| compound | symmetry | system | method | remark | result |
|---|---|---|---|---|---|
| monoclinic Zr2NiSi | P2_1/m, no. 11 | - | r²SCAN | - | formation energy -0.73 eV per atom |
| tetragonal Ba3Pd4Au4 | I-42m, no. 121 | - | rev-vdW-DF2 | doubtful: the average over energy may be far from the value at the Fermi level itself, and can even change the other way | density of states within about 0.4 eV of the Fermi level 0.315 states/eV per atom |
| fluorite cerium(IV) oxide | - | Mo interstitial defect (Mo_i) | HSE | - | zero phonon line (hole capture at charge +3) 1.85 eV; relaxation energy (hole capture at charge +3) 0.59 eV; mean phonon energy (hole capture at charge +3) 56 meV; lower bound on the Huang Rhys factor (hole capture at charge +3) 10.6; classical barrier to nonradiative capture (hole capture at charge +3) 0.67 eV; emission peak if radiative (hole capture at charge +3) 1.26 eV |
| monoclinic Y2Cu7Zn3 | P2/m, no. 10 | - | r²SCAN | - | resistivity times mean free path along worst axis 12.5 ×10⁻¹⁶ Ω m² |
| tetragonal Li3UO4 | I4/mmm, no. 139 | +3% [100] uniaxial strain | PBEsol+U | - | magnetic moment 0.12 μB per atom |
| YAl3N4 | Cm | - | r²SCAN | - | largest shear thickness coupling k2 22.2 %; largest clamped film e31f 1.63 C/m²; largest harvesting figure 24.3 GPa |
| Ti6Ni7Ga16 | Fm-3m | - | r²SCAN | - | plasma energy 2.0 eV; root mean square Fermi speed 0.25 ×10⁶ m/s; coupling weighted logarithmic mean phonon energy 12 meV; coupling weighted root mean square phonon energy 15 meV; lambda times mean square phonon energy 78 meV²; phonon energy below which half of lambda lies 11 meV |
| LaCuAuSi2 | I-4m2 | - | r²SCAN | - | unscreened plasma energy of free electrons 4.63 eV; least unscreened plasma energy over polarisations 4.50 eV; lowest plasmon 14.62 eV; interband onset 0.37 eV; sunlight absorbed by an opaque piece 47 %; daylight through a 10 nm film 26 % |